Calculated properties

At the EAM (force field) level, Fe3Pt2Ni [P4/mmm] shows a unit cell volume of 73.10 Å³ and a number of atoms in the cell of 6.
At the r2SCAN+rVV10 level, lead bismuth antimonide (PbBi₃Sb₆) [R3m] shows a unit cell volume (hexagonal axes, 30 atoms) of 973.2 Å³.
At the r²SCAN level, KWO₃F [P321] shows a volume of the conventional unit cell (36 atoms) of 558.0 Å³.
According to LDA, Ge₃Sn [P6̄m2] has a volume of the unit cell of 79.90 Å³, a number of formula units Z of 1 and a volume per atom of 19.97 Å³.
At the r²SCAN level, lithium iodate [Pna2₁] shows a cell volume V of 285.0 Å³, a number of formula units Z of 4 and a volume per atom of 14.25 Å³.
According to vdW-DF3-opt2, barium oxide (Ba₄O₃) [R3̄m] has a cell volume (hexagonal axes) of 536.8 Å³, a number of atoms in the cell of 21 and a volume per atom of 25.56 Å³.
At the AM05 level, lithium rhodium indium oxide (Li₂RhInO₄) [P3̄m1] shows a volume of the unit cell (Z = 1) of 101.9 Å³ and a volume per atom of 12.74 Å³.
According to PET-OMat-S (machine-learned potential), LiAgHgSiSe3Te [P1] has a volume of the unit cell of 216.6 Å³, a number of formula units Z of 1 and a volume per atom of 27.07 Å³.
According to PBEsol, B2 nickel monosilicide has a unit cell volume of 22.08 Å³, a number of atoms in the cell of 2 and a volume per atom of 11.04 Å³.
At the MS-B86bl level, AuMg₄ intermetallic [I4/mmm] shows a volume of the conventional unit cell of 210.3 Å³, a number of atoms in the cell of 10 and a volume per atom of 21.03 Å³.
According to r2SCAN+D3(BJ)-ATM, HgZn3SeTe3 [R3m] has a conventional cell volume (hexagonal axes) of 678.9 Å³ and a number of formula units Z of 3.
At the r²SCAN level, Fr2LiMnH6 [P-3m1] shows a unit-cell volume of 171.5 Å³, a number of atoms in the cell of 10 and a volume per atom of 17.15 Å³.
At the PET-OMAD-S (machine-learned potential) level, YAg₂Al intermetallic [Fm3̄m] shows a unit cell volume of 305.9 Å³ and a number of atoms in the cell of 16.
At the PBEsol level, iron iridium palladium germanide (Fe₄IrPdGe₂) [P4̄m2] shows a unit cell volume of 100.7 Å³, a number of atoms in the cell of 8 and a volume per atom of 12.58 Å³.
At the PBEsol level, Cd₃Hg₂S₄Te [Imm2] shows a unit cell volume of 535.5 Å³ and a number of formula units Z of 2.
At the r2SCAN+rVV10 level, Pb₅S₂Br₆ [C2/m] shows a cell volume V of 807.3 Å³ and a number of formula units Z of 2.
At the r²SCAN level, TiMnAu₆ intermetallic [P4/mmm] shows a cell volume (Z = 1) of 138.5 Å³.
At the r²SCAN level, GeRu₂O₆ [P2/c] shows a volume of the conventional unit cell (36 atoms) of 365.4 Å³ and a volume per atom of 10.15 Å³.
At the MACE-MPA-0 (machine-learned potential) level, ordered Mg₀.₂₅Zn₀.₇₅S [Pm] shows a unit-cell volume (8 atoms) of 167.8 Å³.
At the r²SCAN level, La₃Cu₈Zn intermetallic [P3m1] shows a volume of the conventional unit cell (12 atoms) of 205.6 Å³ and a volume per atom of 17.13 Å³.
At the PBE level, AgAl₃ intermetallic [I4/mmm] shows a unit cell volume (Z = 2) of 135.8 Å³.
According to LDA, FeCo5Pd2 [P3m1] has a unit cell volume of 90.64 Å³, a number of atoms in the cell of 8 and a volume per atom of 11.33 Å³.
According to PBE+D3(BJ), Ge2CO2 [I-4m2] has a unit cell volume (Z = 2) of 121.6 Å³ and a volume per atom of 12.16 Å³.
According to r2SCAN+U+rVV10, NiW2O7 [P1] has a volume of the unit cell of 223.2 Å³ and a number of atoms in the cell of 20.